Computed values

Calculations on Y₂Pt₅Cu₂Ga (space group P4/mbm) with DFT (r2SCAN) yield a formation enthalpy of -0.87 eV atom⁻¹. With DFT (r2SCAN), we obtain for La₂Y₃In₄ (space group P2₁/c) an electric field gradient Vzz at La of 4.96 ×10²¹ V/m², an electric field gradient asymmetry η at the lanthanum nucleus of 0.28, a La quadrupolar coupling constant CQ (absolute value) of 24.7 MHz and a highest nuclear quadrupole resonance frequency of lanthanum of 5.25 MHz. With r2SCAN+U, we obtain for MgInCrO₄ (space group P4₁22) (T = 600 K) a median free path of the heat carriers of 60 nm, a median vg of heat-carrying phonons of 3.6 km/s and a median τph (heat carriers) of 14 ps. With DFT (r2SCAN), we obtain for Ni₇Cu₂ (space group P-31m) a speed of sound (shear waves, polycrystal) of 3.108 km/s and a Debye temperature derived from elastic moduli of 469.6 K. With DFT (r2SCAN), we obtain for AgTaTeO₆ (space group P-31c) (T = 300 K) a 50% quantile of the κL-weighted phonon frequency distribution of 59 cm⁻¹ and a 90% quantile of the κL-weighted phonon frequency distribution of 247 cm⁻¹. Calculations on ordered Hg₀.₅Cd₀.₅Te₀.₂₅Se₀.₇₅ (space group C2) with r2SCAN+rVV10 yield a B0 of 50 GPa. Calculations on lithium bisulfate (space group P2₁/c) with r2SCAN+rVV10 shifted to the HSE06 gap yield a n(0) of 1.53, a high-frequency dielectric constant ε∞ of 2.34, a refractive index at 589 nm of 1.54, a double refraction at long wavelengths of 0.053, a 589 nm birefringence of 0.054 and an Abbe value of 90. With DFT (LDA), we obtain for Ni₂SnSe₃ (space group P-3m1) a magnetization M of 0.00 μB/atom. Calculations on CsBaF3 (space group R3c) with hybrid DFT (HSE06) yield a theoretical band gap of 7.65 eV. With DFT (r2SCAN), we obtain for YRuZn₂ (space group P2₁/m) a theoretical band gap of 0.00 eV. Calculations on PtRe/HfSiO₄ with DFT (r2SCAN) (remark: a learned potential made the glass) yield an electrode work function (WF) after interface cleavage of 4.919 eV and a work of separation W_sep without relaxation of 0.851 J/m². With hybrid DFT (HSE06), we obtain for KHgBr (space group P4/nmm) a bandgap calculated with spin–orbit coupling (SOC) of 0.00 eV. With r2SCAN with HSE06 band edges, we obtain for an oxygen interstitial in Ca₂ZnO₃ (space group Cmc2₁) an emission FWHM at room temperature for hole capture in charge state -2 of 0.55 eV. With SevenNet-0 (machine-learned potential), we obtain for β-molybdenum digermanide (under uniaxial strain of -1.6% in the [001] direction) an E_strain of 2.431 meV atom⁻¹ and a stress along the uniaxial loading direction (positive for tension) of -3.205 GPa. Calculations on a cubic Y₂Ti₂O₇(110)/orthorhombic MgTi₂O₅(001) stack with r2SCAN+rVV10 yield an ideal work of separation of 1.36 J/m², a minimum interfacial distance of 1.91 Å and an interfacial dipole energy of -1.03 eV. Calculations on the (100) YPd₅Al₂ surface (space group I4/mmm) (thickness t = 10.2 Å) with DFT-PBEsol yield a γ_surf of 1.74 J/m². With hybrid DFT (HSE06), we obtain for a zirconium substitutional on yttrium in YCu₂BiO₂Se₂ (space group P4mm) (site fraction 1/4) (remark: doubtful: it includes the strain energy of another functional's geometry) a ΔE_sub of 2.36 eV. With DFT (r2SCAN), we obtain for NaSbSe₂ (space group R-3m) (biaxially strained by +1.5% in the (11-20) plane, cell otherwise fixed) a lowest ω_opt(Γ) (< 0 if imaginary) of 29.70 cm⁻¹. Calculations on BaTaP (space group P4/nmm) with r2SCAN+rVV10 yield a ⟨V_Bader⟩(Ba) of 41.2 Å3, a ⟨V_Bader⟩(Ta) of 16.8 Å3 and a ⟨V_Bader⟩(P) of 27.3 Å3. With DFT (r2SCAN), we obtain for Mg₂GaSn₃ (space group P4/mmm) a CIELAB lightness L* of 93, a redness (a*) of 0.00, a CIE b* of 1 and a colour coordinate C* (CIELAB) of 1. Calculations on C₄H₁₄O₆P₂Sn (space group P2₁/c) with hybrid DFT (HSE06) yield a theoretical min. direct gap of 7.21 eV, a bandgap calculated with spin–orbit coupling (SOC) of 7.10 eV and a theoretical SOC-corrected minimum direct gap of 7.21 eV. With DFT (r2SCAN), we obtain for MnCoNiGe (space group F-43m) a formation enthalpy of -0.29 eV atom⁻¹. With DFT (r2SCAN), we obtain for the 193Ir nuclear gamma resonance (NGR) spectrum of Y₃IrAl₃SnSi (space group P-6) an Ir Mössbauer shift δ (w.r.t. Ir metal) of 0.71 mm/s. Calculations on the (11-22) surface of Bi2O3 (space group P-3m1) with DFT (r2SCAN) (remark: perhaps lowered by a distortion) yield a γ_surf of 0.23 J/m².